Simulation summary

Compound & Space group & Case & Functional & Remark & Result & measured \\
\hline
P6$_{3}$mc GaN(10-10)/P6$_{3}$/mmc MoTe$_{2}$(0001) interface & - & - & r2SCAN+rVV10 with HSE06 band edges & - & barrier height for holes going from GaN to MoTe$_{2}$ -1.23 eV; barrier height for electrons going from MoTe$_{2}$ to GaN 0.766 eV & - \\
magnesium cadmium selenide (MgCd$_{3}$Se$_{4}$) & P-43m, cubic & - & full matrix elements in PBEsol, on HSE06's bands & - & hole mobility μ$_{h}$ (full matrix elements) 37 cm2/V·s & - \\
intermetallic Y$_{5}$RuAu$_{2}$ & Pbam, orthorhombic & - & r2SCAN & - & average Bader volume per Y atom 17.7 Å^3; average Bader volume per Ru atom 37.9 Å^3; average Bader volume per Au atom 37.2 Å^3 & - \\
Ge$_{3}$Si$_{7}$ & I-4m2, tetragonal & substitutional gallium impurity at the germanium site (Ga$_{Ge}$) (next to 4 Ge), 1 in 9 & r2SCAN & - & calculated maximum bandgap in the neighbourhood of the Fermi energy 0.434 eV; calculated gap between the highest occupied and lowest unoccupied levels 0.000 eV & Si0.70Ge0.30 (alloy, amorphous): optical gap = 1.5 eV (film, hydrogenated amorphous alloy) \\
bismuth indium sulfide (BiIn$_{3}$S$_{6}$) & P2$_{1}$/m, monoclinic & - & r2SCAN+rVV10 & - & averaged Bi self-IFC 100 N/m; averaged In self-IFC 127 N/m; averaged S self-IFC 111 N/m & - \\
Y$_{4}$SiCBi & Cmcm, orthorhombic & - & r2SCAN & - & Y–C nearest-neighbor distance 2.38 Å; Y–Si nearest-neighbor distance 3.05 Å; Y–Bi nearest-neighbor distance 3.09 Å & - \\
half-Heusler magnesium silver antimonide & - & - & r2SCAN+rVV10 & - & spectral reflectance R(λ) at 450 nm 51 %; spectral reflectance R(λ) at 550 nm 43 %; spectral reflectance R(λ) at 633 nm 42 %; spectral reflectance R(λ) at 650 nm 42 % & - \\
nickel boride (NiB$_{3}$) & I4/mmm, tetragonal & - & r2SCAN & - & formation energy from the elements 0.18 eV atom⁻¹ & - \\
P-43m Cu$_{3}$TaSe$_{4}$(100) with a P6/mmm NbAu$_{2}$(11-20) overlayer & - & - & r2SCAN+rVV10 & this method failed a lab check: work of separation & work of separation 1.07 J m-2 & - \\
intermetallic Hf$_{6}$AuAl$_{2}$ & P-62m, hexagonal & - & r2SCAN & - & partial DOS of Hf 5d states at E$_{F}$ per eV and Hf atom 0.79; partial DOS of Au 5d states at E$_{F}$ per eV and Au atom 0.081; partial DOS of Al 3p states at E$_{F}$ per eV and Al atom 0.19 & - \\
NaCaSiO$_{3}$(OH) & P2$_{1}$, monoclinic & oxygen interstitial (O$_{i}$), in the growth that favours it most & r2SCAN with HSE06 band edges & further charges may be stable & defect formation energy at the valence band maximum (q = +1) 1.30 eV; defect formation energy at the valence band maximum (q = 0) 2.52 eV; defect formation energy at the valence band maximum (q = -1) 5.80 eV; defect formation energy at the valence band maximum (q = -2) 8.49 eV & - \\
WMoSeS$_{3}$ & P-6m2, hexagonal & - & r2SCAN+rVV10 and r2SCAN & - & Raman shift of the strongest line 248 cm-1; area fraction of the most intense Raman line in per cent 29; Raman efficiency of the strongest peak 1400 ×10⁻⁹ per cm per sr; combined scattering efficiency of all Raman-active modes 4900 ×10⁻⁹ per cm per sr; ⟨ε$_{∞}$⟩ 11.53 & - \\
Sr4Ga6O9Cl8 & R-3 & - & r2SCANh & - & calculated bandgap 3.96 eV & - \\
silver zirconium telluride (Ag$_{2}$ZrTe$_{3}$) & C2/m, monoclinic & - & Boltzmann equation in r2SCAN & - & fractional contribution of intermode tunnelling to κ$_{ph}$ at room temperature from the phonon Boltzmann equation in r2SCAN 12.00 %; lattice thermal conductivity anisotropy ratio κ$_{max}$/κ$_{min}$ at room temperature (BTE, r2SCAN) 1.87; smallest principal value of the lattice thermal conductivity tensor at room temperature from the Boltzmann transport equation with r²SCAN 0.64 W/m·K; ⟨Γ/ω⟩ (phonon BTE, r2SCAN, 300 K) 5.06 %; average lattice thermal conductivity at room temperature (r2SCAN) 0.928 W/m·K & - \\
Cmc2$_{1}$ BaMgF$_{4}$(010) with a Fm-3m Al(100) overlayer & - & - & r2SCAN+rVV10 & this method failed a lab check: work of separation & work of separation 0.329 J m-2 & - \\
titanium tungsten germanide (TiWGe$_{4}$) & F222, orthorhombic & - & r2SCAN+SOC & - & mean atomic volume 15.5 Å³/atom & - \\
NbPt6Zn & P4/mmm & - & r2SCAN & - & ε″ (interband, 3 eV) 25; ε″ (interband, 5 eV) 7.2 & - \\
intermetallic W$_{3}$Pt$_{6}$CoCu$_{2}$ & Cmmm, orthorhombic & - & HSE06 & - & formation energy from the elements -0.33 eV atom⁻¹ & - \\
α-Al2O3 & R-3c & interstitial O next to interstitial O & HSE06 & - & (2+/1+) thermodynamic transition level above the valence band edge 0.96 eV; (2+/1+) thermodynamic transition level below the conduction band edge 7.15 eV; (1+/0) thermodynamic transition level above the valence band edge 1.37 eV; (1+/0) thermodynamic transition level below the conduction band edge 6.74 eV; (0/2-) thermodynamic transition level above the valence band edge 4.06 eV; (0/2-) thermodynamic transition level below the conduction band edge 4.04 eV & - \\
In$_{4}$Al$_{4}$PNAs$_{6}$ & I-42m, tetragonal & - & WC & - & calculated bandgap 0.33 eV & - \\
Cu$_{2}$CdSiSe$_{4}$ & I-42m, tetragonal & - & r2SCAN & - & elastic tensor component C$_{11}$ 92.2 GPa; elastic tensor component C$_{12}$ 59.4 GPa; elastic tensor component C$_{13}$ 56.0 GPa; elastic tensor component C$_{33}$ 83.3 GPa; elastic tensor component C$_{44}$ 35.7 GPa; elastic tensor component C$_{66}$ 37.2 GPa & - \\
CaCu2SiSe4 & I-42m & - & HSE06 & - & electronic part of the relative permittivity (ε$_{el}$) 6.23; index of refraction (n) 2.50; birefringence 0.045; sub-bandgap reflectance 0.183; optical polarizability 28.0 Å³ per formula unit & - \\
Y3AgO6 & P2/m & on the lattice of La3AgO6 & DD-PBE0+SOC & - & calculated bandgap 2.28 eV & - \\
cerium rhodium boride (CeRh$_{4}$B$_{4}$) & P4$_{2}$/nmc, tetragonal & - & r2SCAN & - & partial DOS of Ce 5d states at E$_{F}$ per eV and Ce atom 0.45; partial DOS of Ce 4f states at E$_{F}$ per eV and Ce atom 1.89; partial DOS of Rh 4d states at E$_{F}$ per eV and Rh atom 0.49; partial DOS of B 2p states at E$_{F}$ per eV and B atom 0.24 & - \\